DFT results

Crystal & Space group & Theory & Remark & Result \\
\hline
GeHfO$_{4}$ & Cmmm & PBEsol & - & volume of the unit cell 131.8 Å³; number of atoms in the cell 12; volume per atom 10.99 Å³ \\
USnS & P4/nmm & HSE06 & doubtful: the cells may be in different spin or electronic states, so their differences needn't come from the stated change & volume of the unit cell 147.1 Å³; number of atoms in the cell 6 \\
ZrMo3C2N2 & Pmmm & PBEsol & - & volume of the unit cell (8 atoms) 83.92 Å³ \\
Zn3AsI3 & Pm & r²SCAN & - & volume of the unit cell (Z = 1) 218.8 Å³ \\
thallium tin trichloride & R-3 & rVV10 & - & volume of the unit cell (hexagonal axes) 949.7 Å³; number of atoms in the cell 30; volume per atom 31.66 Å³ \\
Y5AgIn4 & P4/mmm & PET-MAD-S 1.6 (machine-learned potential) & - & volume of the unit cell (Z = 1) 261.2 Å³ \\
La2Sc2O & P-3m1 & r²SCAN & - & volume of the unit cell 115.6 Å³; number of atoms in the cell 5 \\
Rb2AcYTe3S & Pm & r²SCAN & - & volume of the unit cell 307.2 Å³; number of formula units Z 1 \\
Cu2ZnSnSeTe3 & Cm & PBEsol & - & volume of the unit cell 425.1 Å³; number of formula units Z 2; volume per atom 26.57 Å³ \\
TaWVC$_{3}$ & R3 & PBEsol & - & volume of the unit cell (hexagonal axes) 184.5 Å³; number of formula units Z 3 \\
MgAu$_{2}$Al & P4/mmm & PET-OMAD-S (machine-learned potential) & - & volume of the unit cell (4 atoms) 65.95 Å³ \\
Pt$_{2}$Cu$_{3}$ & I4/mmm & EAM (force field) & doubtful: it relaxed to a cell whose proportions differ from the given one's by over 8% & volume of the unit cell (Z = 2) 124.5 Å³ \\
Sb2Se2BrCl & Pm & PET-OMat-S+D3(BJ) (machine-learned potential) & - & volume of the unit cell 173.2 Å³; number of atoms in the cell 6 \\
V$_{3}$W & Fm-3m & PW91 & - & volume of the unit cell 227.3 Å³; number of atoms in the cell 16 \\
Ti$_{2}$MoPd & P4/mmm & r²SCAN & - & volume of the unit cell (4 atoms) 62.51 Å³; volume per atom 15.63 Å³ \\
CaNpF$_{6}$ & Pmn2$_{1}$ & r²SCAN & - & volume of the unit cell (Z = 2) 203.8 Å³; volume per atom 12.74 Å³ \\